Calculated properties

intermetallic TiNbAu (space group P4/nmm, No. 129)
functional: MACE-MPA-0 (machine-learned potential)
lowest optical phonon frequency at Γ (imaginary shown as negative): 77.32 1/cm

Al5P3As2 (space group Imm2), at 4 GPa
functional: r2SCAN
lowest optical phonon frequency at Γ (imaginary shown as negative): 83.69 1/cm
mean phonon thermal conductivity κph at a temperature of 300 K: 48.56 W/m·K
isotropic average of the lattice thermal conductivity tensor at 300 K in the absence of isotopic disorder: 48.56 W/m·K

LuCdSn2 (space group P4/nmm)
functional: PET-OMAD-S (machine-learned potential)
lowest optical phonon frequency at Γ (imaginary shown as negative): 29.71 1/cm

Sr2ZnSi (strontium zinc silicide) (space group Amm2, No. 38)
functional: PBEsol
lowest optical phonon frequency at Γ (imaginary shown as negative): 95.29 1/cm

Hf3NbC2N2 (space group Pmm2)
functional: MACE-MPA-0 (machine-learned potential)
lowest optical phonon frequency at Γ (imaginary shown as negative): 106.7 1/cm

GeNb2GaSb2 (space group P-4m2, No. 115)
functional: HSE06
lowest optical phonon frequency at Γ (imaginary shown as negative): 111.5 1/cm

intermetallic Zr6CuAg (space group Pm-3, No. 200)
functional: PBEsol
lowest optical phonon frequency at Γ (imaginary shown as negative): 91.75 1/cm
λ: 1.136
conduction-electron mean free path at 300 K: 1.675 nm

CdSiP2 (space group I-42d), +2.4% uniaxial strain along [110]
functional: r2SCAN
lowest optical phonon frequency at Γ (imaginary shown as negative): 69.00 1/cm
ε∞ (isotropic average): 9.651
long-wavelength index of refraction (isotropic average): 3.107
expt.: unstrained CdSiP2 (I-42d): refractive index 3.379 (at 632.8 nm, along c, 300 K)